DFT results

When Mo2Ir5Pt in Amm2 is calculated with MACE-MPA-0 (machine-learned potential), the cell volume (Z = 2) is 233.4 Å³.
We ran r²SCAN on HfGaSe in P4/nmm and found that its unit cell volume (6 atoms) is 113.2 Å³ and its volume per atom is 18.86 Å³.
We ran r2SCAN+rVV10 on Heusler Pd2TiSn in Fm-3m and found that its volume of the unit cell is 261.4 Å³ and its number of formula units Z is 4.
We ran r²SCAN on YLu3Ni4Sb4 in P-43m and found that its volume of the unit cell is 244.4 Å³ and its number of atoms in the cell is 12.
When Gd4PtGa12 in Im-3m is calculated with PBE+U, the cell volume V is 657.6 Å³, the number of formula units Z is 2 and the volume per atom is 19.34 Å³.
We ran r²SCAN on Mg3PbSe4 in I-42m and found that its unit cell volume (Z = 2) is 467.8 Å³.
When LiMgN in F-43m is calculated with DFT-LDA, the cell volume V is 118.5 Å³ and the number of formula units Z is 4.
We ran r2SCAN+rVV10 on PrY3S6 in P21/m and found that its conventional cell volume is 473.2 Å³ and its number of atoms in the cell is 20.
When rock-salt InN in Fm-3m is calculated with DFT-LDA, the conventional cell volume (Z = 4) is 97.18 Å³ and the volume per atom is 12.15 Å³.
We ran MACE-MPA-0 (machine-learned potential) on Sr2PbSnO6 in P21/c and found that its unit-cell volume (20 atoms) is 290.7 Å³.
When NiCu4Sb2 in R-3m is calculated with r²SCAN, the volume of the conventional unit cell (hexagonal axes) is 374.6 Å³, the number of formula units Z is 3 and the volume per atom is 17.84 Å³.
When MnCoP2 in P21/m is calculated with r²SCAN, the volume of the conventional unit cell is 93.20 Å³ and the number of atoms in the cell is 8.
We ran r²SCAN on KOH in Cmc21 and found that its conventional cell volume is 163.0 Å³ and its number of formula units Z is 4.
When LiMnGeF7 in P3 is calculated with r2SCAN+rVV10, the unit cell volume (Z = 3) is 335.1 Å³.
We ran PET-OMat-S (machine-learned potential) on AgBC4PN3 in R3m and found that its cell volume V (hexagonal axes) is 626.3 Å³ and its number of atoms in the cell is 30.
We ran PET-MAD-S 1.6 (machine-learned potential) on PtZn in P4/nmm and found that its cell volume V is 58.95 Å³ and its number of atoms in the cell is 4.